Simulation summary

Q: What does PBE give for ScTaPd₂Sn₂ [R3m, rhombohedral]?
A: The unit-cell volume (hexagonal axes, Z = 3) is 376.1 Å³ and the volume per atom is 20.89 Å³.

Task: estimate the r2SCAN result for NaBiO₂ [C2/c, monoclinic].
Answer: unit cell volume (16 atoms) 248.2 Å³

Task: estimate the r2SCAN result for Th2CuGa6 [Fm-3m].
Answer: conventional cell volume (36 atoms) 706.0 Å³

Q: What does r2SCAN give for CsNiO₃ [P6₃/mmc, hexagonal]?
A: The unit cell volume is 166.7 Å³ and the number of atoms in the cell is 10.

Q: What does SevenNet-0 (machine-learned potential) give for Sc2In2Al3N7 [R3m]?
A: The unit-cell volume (hexagonal axes) is 446.2 Å³ and the number of atoms in the cell is 42.

Q: What does r2SCAN give for Cd₂PbO₄ [C2/m, monoclinic]?
A: The unit-cell volume is 200.0 Å³ and the number of formula units Z is 2.

Task: estimate the HSE06 result for chalcopyrite AuInS₂.
Answer: cell volume 387.1 Å³ and number of atoms in the cell 16

Q: What does r2SCAN give for GdYPd₆In [P3m1, trigonal]?
A: The volume of the unit cell is 169.8 Å³, the number of atoms in the cell is 9 and the volume per atom is 18.87 Å³.

Q: What does r2SCAN give for V₂Cu₃Sb₄ [P6₃/mmc, hexagonal]?
A: The unit cell volume is 335.0 Å³, the number of atoms in the cell is 18 and the volume per atom is 18.61 Å³.

Task: estimate the HSE06 result for Bi₂(SeO₃)₂(SeO₄) [C2/c, monoclinic].
Answer: volume of the unit cell (Z = 4) 936.6 Å³

Task: estimate the r2SCAN+U+rVV10 result for CoWO₃(SeO₄) [P2₁/c, monoclinic].
Answer: cell volume V (80 atoms) 1000 Å³ and volume per atom 12.50 Å³

Task: estimate the r2SCAN0 result for Sr3Y8CrF32 [Cm].
Answer: unit cell volume (Z = 2) 1174 Å³

Q: What does r2SCAN+rVV10 give for TlAgHgTeSe [Pnma, orthorhombic]?
A: The unit-cell volume is 565.0 Å³, the number of formula units Z is 4 and the volume per atom is 28.25 Å³.

Task: estimate the PBEsol result for ScRh₂NiB [P4/mmm, tetragonal].
Answer: unit cell volume (Z = 1) 64.01 Å³

Task: estimate the PBE result for Pd₃Pb₂S₂ [Imma, orthorhombic].
Answer: volume of the conventional unit cell (28 atoms) 609.3 Å³

Task: estimate the r2SCAN+D3(BJ) result for Bi₇PS₁₂ [Pm, monoclinic].
Answer: unit cell volume 492.8 Å³ and number of formula units Z 1

Q: What does rev-vdW-DF2 give for SnPTe3 [P21/m]?
A: The unit-cell volume is 299.9 Å³ and the number of atoms in the cell is 10.

Q: What does PET-OMat-S (machine-learned potential) give for C15 TaCo₂?
A: The cell volume V (24 atoms) is 303.1 Å³.

Q: What does r2SCAN give for HfZr3 [P-6m2]?
A: The cell volume is 92.72 Å³, the number of atoms in the cell is 4 and the volume per atom is 23.18 Å³.

Q: What does r2SCAN give for ScIn₃O₆ [R3, rhombohedral]?
A: The conventional cell volume (hexagonal axes) is 377.3 Å³ and the number of atoms in the cell is 30.

Q: What does HSE06 give for CrFe₄Pd [F4̄3m, cubic]?
A: The unit cell volume (24 atoms) is 336.7 Å³ and the volume per atom is 14.03 Å³.

Task: estimate the r2SCAN result for ordered VSe₀.₉₃₇₅S₀.₀₆₂₅ [Fmm2, orthorhombic].
Answer: unit cell volume 2340 Å³ and number of atoms in the cell 128

Task: estimate the PET-OMat-S (machine-learned potential) result for Co₄In₃Ge [Pmmm, orthorhombic].
Answer: unit cell volume 117.4 Å³ and number of atoms in the cell 8

Task: estimate the r2SCAN+rVV10 result for Cu₂HgPbS₄ [I4̄2m, tetragonal].
Answer: unit-cell volume 349.8 Å³ and number of atoms in the cell 16

Q: What does r2SCAN give for MgCd6S7 [R3m]?
A: The volume of the unit cell (hexagonal axes) is 1052 Å³ and the number of atoms in the cell is 42.

Q: What does HSE06 give for CoGa₂Se₄ [I4̄2m, tetragonal]?
A: The volume of the conventional unit cell is 339.3 Å³, the number of formula units Z is 2 and the volume per atom is 24.24 Å³.

Task: estimate the PET-OMat-S (machine-learned potential) result for ScHfTi2Sb2 [I4mm].
Answer: cell volume (12 atoms) 247.9 Å³

Q: What does r2SCAN give for lithium metastannate [C2/m, monoclinic]?
A: The unit cell volume (Z = 4) is 238.3 Å³.

Task: estimate the r2SCAN result for CuAu-I ordered InGaAs₂.
Answer: volume of the unit cell 102.1 Å³ and number of formula units Z 1

Q: What does PET-OMAD-S (machine-learned potential) give for wurtzite BeO [P63mc]?
A: The volume of the unit cell is 27.51 Å³ and the number of atoms in the cell is 4.

Task: estimate the PET-OMat-S (machine-learned potential) result for wurtzite magnesium selenide.
Answer: cell volume V 107.8 Å³ and number of atoms in the cell 4

Task: estimate the PBEsol result for HfAs [Fm3̄m, cubic].
Answer: conventional cell volume (8 atoms) 154.0 Å³